HgCdPo2 (R3m, no. 160) / r²SCAN+rVV10 / electric field gradient Vzz at Cd: 0.33 ×10²¹ V/m² / ηQ(Cd): 0.00
P2NHF4 (P21/c) / r²SCAN+rVV10 / electric field gradient Vzz at N: -6.79 ×10²¹ V/m² / ηQ(N): 0.27 / N quadrupolar coupling constant CQ (absolute value): 3.35 MHz / highest NQR transition frequency for N: 2.74 MHz / electric field gradient Vzz at H: 3.41 ×10²¹ V/m² / ηQ(H): 0.12
Cu6ZnGa2 (C2/m, no. 12) / DFT-r2SCAN / electric field gradient Vzz at Zn: 1.49 ×10²¹ V/m² / ηQ(Zn): 0.18 / Zn quadrupolar coupling constant CQ (absolute value): 4.41 MHz / highest NQR transition frequency for Zn: 1.31 MHz / electric field gradient Vzz at Ga: -0.83 ×10²¹ V/m² / ηQ(Ga): 0.91
Fe2OF3 (Imma, no. 74) / r²SCAN+U / electric field gradient Vzz at O: -4.72 ×10²¹ V/m² / ηQ(O): 0.08 / O quadrupolar coupling constant CQ (absolute value): 2.92 MHz / highest NQR transition frequency for O: 0.874 MHz
LaScGe (I4/mmm, no. 139) / DFT-r2SCAN / electric field gradient Vzz at La: 1.08 ×10²¹ V/m² / ηQ(La): 0.00 / La quadrupolar coupling constant CQ (absolute value): 5.39 MHz / highest NQR transition frequency for La: 1.15 MHz / electric field gradient Vzz at Sc: 1.41 ×10²¹ V/m² / ηQ(Sc): 0.37
Ti4NiIr (P4/mmm, no. 123) / DFT-r2SCAN / electric field gradient Vzz at Ni: -1.61 ×10²¹ V/m² / ηQ(Ni): 0.00 / Ni quadrupolar coupling constant CQ (absolute value): 6.32 MHz / highest NQR transition frequency for Ni: 3.16 MHz
Ca2Cu(PO4)2 (P-1, no. 2) / r²SCAN+U / electric field gradient Vzz at Ca: -2.74 ×10²¹ V/m² / ηQ(Ca): 0.85 / Ca quadrupolar coupling constant CQ (absolute value): 2.71 MHz / highest NQR transition frequency for Ca: 0.535 MHz / electric field gradient Vzz at Cu: -10.7 ×10²¹ V/m² / ηQ(Cu): 0.16
CaYCu (I4mm, no. 107) / DFT-r2SCAN / electric field gradient Vzz at Ca: -1.53 ×10²¹ V/m² / ηQ(Ca): 0.00 / Ca quadrupolar coupling constant CQ (absolute value): 1.51 MHz / highest NQR transition frequency for Ca: 0.324 MHz / electric field gradient Vzz at Y: 1.58 ×10²¹ V/m² / ηQ(Y): 0.00